First-principles data

With DFT-r2SCAN, we obtain for the Ti-Nb-In compound Ti2Nb2In (No. 12) a distance to the convex hull of 66 meV per atom, an E_coh per atom of 5.02 eV per atom, a density of states at the Fermi level of 0.82 per eV per atom, a Sommerfeld parameter γ from the bare DOS at EF of 9.65 mJ/(mol K²) and a density ρ of 7.12 g/cm3.
With DFT-r2SCAN, we obtain for Cu5Sn4 with 7/15 of the Cu sublattice occupied by Au and 5/12 of the Sn sublattice by Zn a volume change on formation from the elements of 0.536 %, a ΔfH of -0.114 eV/atom and an E_hull (compound itself excluded from the hull) of 0.026 eV/atom.
Calculations on the mercury cobalt sulfide HgCoS2 (No. 194) (on the lattice of AuCoS2) with PBEsol+DMFT yield a Sommerfeld coefficient γ of 7.404 mJ/(mol K²).
Calculations on SrCa2As2 (P-3m1) with DFT-r2SCAN yield a minimum optical phonon frequency ω_min at the Γ point (imaginary modes negative) of 98.08 cm^-1, a mean linear thermal expansivity at 300 K of 13.14 ×10⁻⁶ K⁻¹, a Grüneisen parameter at 300 K of 1.193, a heat capacity at 300 K under constant pressure of 121.00 J/(mol K) and a third-law entropy at 298.15 K of 185.80 J/(mol K).
With DFT-r2SCAN, we obtain for the AuGa IMC a volume change on formation from the elements of -3.50 %, a ΔfH of -42.2 kJ/mol and an E_hull (compound itself excluded from the hull) of -7.2 kJ/mol.
Calculations on the Y-Ag-In compound Y3AgIn2 (No. 123) with DFT-r2SCAN yield a distance to the convex hull of 18 meV per atom, an E_coh per atom of 3.86 eV per atom, a density of states at the Fermi level of 0.59 per eV per atom, a Sommerfeld parameter γ from the bare DOS at EF of 8.34 mJ/(mol K²) and a density ρ of 6.51 g/cm3.
Calculations on AlGa2Ir2NiZr3 (No. 38) with DFT-r2SCAN yield a distance to the convex hull of 9 meV per atom, an E_coh per atom of 5.91 eV per atom, a density of states at the Fermi level of 0.42 per eV per atom, a Sommerfeld parameter γ from the bare DOS at EF of 8.91 mJ/(mol K²), a density ρ of 9.76 g/cm3 and a formation enthalpy with spin-orbit coupling of -0.880 eV per atom.
Calculations on Zr0.67Cu0.33 glass with DFT-r2SCAN (remark: a learned potential made the glass) yield a density of states at the Fermi level of 0.95 per eV per atom and an unrenormalized Sommerfeld coefficient γ of 2.6 ×10⁻⁴ k_B/K per atom.
Calculations on CrWB8 (Pmmm) with PBEsol+DMFT yield a Sommerfeld coefficient γ of 3.01 mJ/(mol K²).
Calculations on cementite-type triiron boride (Fe3B) with PBEsol+DMFT yield a Sommerfeld coefficient γ of 66.80 mJ/(mol K²).
Calculations on the Hf-Pt-Zn compound HfPtZn (No. 63) with DFT-r2SCAN yield a distance to the convex hull of 0.0 meV per atom, an E_coh per atom of 5.41 eV per atom, a density of states at the Fermi level of 0.39 per eV per atom, a Sommerfeld parameter γ from the bare DOS at EF of 2.79 mJ/(mol K²), a density ρ of 14.27 g/cm3 and a formation enthalpy with spin-orbit coupling of -0.907 eV per atom.
Experiment gives NbB2 (P6/mmm) a standard entropy of 37.7 J/(mol K) (298 K). With DFT-PBEsol, we obtain for hexagonal niobium diboride (NbB2) a third-law entropy at 298.15 K of 39.03 J/(mol K).
With DFT-PBEsol, we obtain for the niobium boride NbB4 (No. 194) a minimum optical phonon frequency ω_min at the Γ point (imaginary modes negative) of 128.5 cm^-1, a mean linear thermal expansivity at 300 K of 4.948 ×10⁻⁶ K⁻¹, a Grüneisen parameter at 300 K of 1.259, a heat capacity at 300 K under constant pressure of 77.70 J/(mol K) and a third-law entropy at 298.15 K of 55.85 J/(mol K).
With DFT-r2SCAN, we obtain for ZrAu3 (Pmmn) a vib. entropy (50 K) of 30.8 J/(mol K), a vib. entropy (100 K) of 78.4 J/(mol K), a vib. entropy (200 K) of 140.4 J/(mol K), a vib. entropy (298 K) of 178.8 J/(mol K), a vib. entropy (600 K) of 247.6 J/(mol K) and a vib. entropy (1000 K) of 298.4 J/(mol K).
Calculations on MgRhSn3 (C2/m) with DFT-r2SCAN yield a distance to the convex hull of 86 meV per atom, an E_coh per atom of 3.62 eV per atom, a density of states at the Fermi level of 0.31 per eV per atom, a Sommerfeld parameter γ from the bare DOS at EF of 3.60 mJ/(mol K²), a density ρ of 6.99 g/cm3 and a formation enthalpy with spin-orbit coupling of -0.233 eV per atom.
With PBEsol+DMFT, we obtain for the titanium tantalum nitride Ti3TaN (No. 221) a Sommerfeld coefficient γ of 7.470 mJ/(mol K²).